Computed values

crystal, space group, theory, remark, theoretical band gap [eV]
Cs2Li4ReO6, P-3m1, r2SCAN, doubtful: the gap is so narrow that the bands may be crossed or inverted, 0.14
TiV2CN2, Cm, r2SCAN, -, 0.00